Simulation summary

r²SCAN predicts that cubic MoSn₃Zr₁₂O₃₂ (space group I4̄3m, cubic) has a unit cell volume of 1073 Å³ and a number of formula units Z of 2.
r²SCAN gives tetragonal Al₂Mn₂YC (space group P4/mmm, tetragonal) (remark: doubtful) a unit cell volume (6 atoms) of 85.94 Å³.
LDA predicts that rhombohedral Co₂NF (space group R3m, rhombohedral) has a unit cell volume (hexagonal axes) of 122.3 Å³ and a number of formula units Z of 3.
PET-OMat-S (machine-learned potential) gives monoclinic Ni₃Pd₃Ge₂Si₂ (space group Cm, monoclinic) a unit cell volume (20 atoms) of 288.6 Å³ and a volume per atom of 14.43 Å³.
SevenNet-0 (machine-learned potential) predicts that hexagonal CuCaAs (space group P6̄m2, hexagonal) has a unit cell volume of 61.36 Å³ and a number of atoms in the cell of 3.
r²SCAN predicts that orthorhombic Fe₂LuSiC (space group Cmcm, orthorhombic) has a unit cell volume of 260.0 Å³ and a number of formula units Z of 4.
PBEsol predicts that rock-salt NaBr has a unit cell volume of 207.0 Å³ and a number of atoms in the cell of 8.
r²SCAN gives tetragonal Ni₂NbSi₂ (space group I4/mmm, tetragonal) a unit cell volume (10 atoms) of 127.6 Å³.
CHGNet 0.3.0 (machine-learned potential) predicts that LaNiO6I (space group P312) has a unit cell volume (Z = 1) of 124.2 Å³.
r²SCAN gives keatite (SiO₂) a unit cell volume of 491.0 Å³, a number of atoms in the cell of 36 and a volume per atom of 13.64 Å³.
r²SCAN+D3(BJ)-ATM gives hexagonal Ga₃Ag₂Ba (space group P6/mmm, hexagonal) a unit cell volume (Z = 1) of 126.7 Å³.
EAM (force field) predicts that monoclinic Mo₂W₃ (space group C2/m, monoclinic) has a unit cell volume of 158.7 Å³ and a number of formula units Z of 2.
r²SCAN+rVV10 gives Co9NiIr2 (space group P-62m) a unit cell volume of 136.0 Å³ and a number of formula units Z of 1.
optB86b-vdW predicts that hexagonal TaPbSe₂ (space group P6̄m2, hexagonal) has a unit cell volume of 97.20 Å³, a number of formula units Z of 1 and a volume per atom of 24.30 Å³.
PBEsol gives tetragonal CuPd₅Re₂ (space group I4/mmm, tetragonal) a unit cell volume of 226.0 Å³ and a number of atoms in the cell of 16.
PBEsol gives Hf2FeIr2NiAl2 (space group P-4m2) a unit cell volume of 116.0 Å³ and a number of atoms in the cell of 8.